Computed values

r²SCAN run on Ni6VTa in #25, 1/1 superlattice finished: mean V–neighbor distance (12 nearest neighbors) = 2.523 Å
r²SCAN+rVV10 with dielectric-dependent hybrid r²SCAN band edges run on I-42d MgSiAs2(110) on I-42d CdSiAs2(110), fit 2 (remark: this method missed its lab check) finished: hole barrier from MgSiAs2 into CdSiAs2 = -0.40 eV, electron barrier from CdSiAs2 into MgSiAs2 = 0.03 eV
r²SCAN+rVV10 with HSE06 band edges run on Fm-3m MgO(100) on R-3m B6As(10-11) finished: hole barrier from MgO into B6As = 0.575 eV, electron barrier from B6As into MgO = 3.88 eV
SG4 run on Ta2HfC in #65 (remark: without LO-TO splitting) finished: top zone-centre optical mode = 767 cm-1
rev-vdW-DF2 run on MoHf2S6 in #148, under 2 GPa pressure finished: optical reflectance for 589 nm light = 41.52 %, refractive index at 589 nm = 2.666, refractive index at 193 nm = 2.350, extinction coefficient at 193 nm = 1.787
r²SCAN+rVV10 run on Cs2Hg3S4 in Ibam finished: electric field gradient Vzz at Cs = 5.98 ×10²¹ V/m², cesium electric field gradient (EFG) asymmetry parameter = 0.32, size of the Cs NMR quadrupolar coupling CQ = 0.496 MHz, highest nuclear quadrupole resonance frequency of cesium = 0.105 MHz, electric field gradient Vzz at S = -11.6 ×10²¹ V/m², sulfur electric field gradient (EFG) asymmetry parameter = 0.81
LDA run on KSe8 in #119 finished: calculated VBM–CBM gap = 0.00 eV
r²SCAN run on Zr5Ge3 in #193 finished: net magnetic moment μ = 0.00 Bohr magnetons per atom
r²SCAN run on CaMg2Ga in Cmcm finished: Ca 3d partial density of states at the Fermi level per eV per Ca atom = 0.57, Ga 4s partial density of states at the Fermi level per eV per Ga atom = 0.021, Ga 4p partial density of states at the Fermi level per eV per Ga atom = 0.77
r²SCAN with HSE06 band edges run on Ta6BaO16 in #38, Ba vacancy defect (remark: By its imaginary polar vibration the perfect crystal would distort at 0 K, and these numbers are for the undistorted form) finished: charge-state transition level (1−/2−) referenced to the VBM = 0.36 eV, charge-state transition level (1−/2−) under the CBM = 3.33 eV
r²SCAN+rVV10 run on amorphous Hf48Y26Al20Zr6 oxide (remark: a learned potential made the glass; this method failed its lab check; its conductivities tend to be low) finished: vibrational thermal conductivity at 600 K in the Allen–Feldman model = 1.03 W/(m K)
r²SCAN run on SrY2Sn2 in P4/mbm, 119Sn Mössbauer spectrum finished: isomeric shift of Sn referred to CaSnO3 or SnO2 = 1.84 mm/s, quadrupole splitting (QS) at the Sn site = -1.44 mm/s, electric field gradient Vzz at Sn = 17.3 ×10²¹ V/m², tin electric field gradient (EFG) asymmetry parameter = 0.20
r²SCAN+rVV10 run on Pu2CrNa3Te6 in #12 finished: net magnetic moment μ = 1.08 Bohr magnetons per atom
r²SCAN+rVV10 run on Pt(100) [Fm-3m] deposited on CdSe(110) [F-43m], coincidence cell 2 (remark: this method failed a lab check: work of separation) finished: ideal work of separation (W_sep) = 2.06 J/m²
r²SCAN + spin-orbit coupling run on Ga2MgSe2S2 in #166, electrons as charge carriers finished: maximum power factor divided by relaxation time at 300 K = 8.4 ×10¹⁰ W/(m K² s), maximum power factor divided by relaxation time at 600 K = 26 ×10¹⁰ W/(m K² s), maximum power factor divided by relaxation time at 900 K = 48 ×10¹⁰ W/(m K² s)
r²SCAN run on HfNi2Sb in #194, dilute-limit Cu incorporation (remark: it replaces Ni; with a chemical potential of -0.07 eV for the replaced atom) finished: solution energy referenced to the solute's elemental chemical potential = 0.48 eV